Calculations on InMg<sub>2</sub>Sc in Amm2, No. 38 with r²SCAN yield a Sc-3d N(E<sub>F</sub>) per eV per Sc atom of 0.92, an In-5s N(E<sub>F</sub>) per eV per In atom of 0.018 and an In-5p N(E<sub>F</sub>) per eV per In atom of 0.26.
With r²SCAN, we obtain for GaPtMnCr in F-43m, No. 216 a reflectivity (450 nm) of 39 %, a reflectivity (550 nm) of 44 %, a reflectivity (633 nm) of 44 % and a reflectivity (650 nm) of 43 %.
With r²SCAN, we obtain for the AlCr–a-Al<sub>2</sub>O<sub>3</sub> interface (remark: a learned potential made the glass) a work function of the separated electrode of 4.22 eV and an unrelaxed W<sub>sep</sub> of 1.51 J/m².
Calculations on Cu<sub>3</sub>Ca<sub>3</sub>Ge in C2/m, No. 12 with r²SCAN yield an electric field gradient (EFG) V<sub>zz</sub> at germanium nuclei of 5.85 ×10²¹ V/m², a η of the EFG at Ge of 0.48, a magnitude of the Ge quadrupole coupling constant of 27.7 MHz and a highest Ge NQR frequency of 4.53 MHz.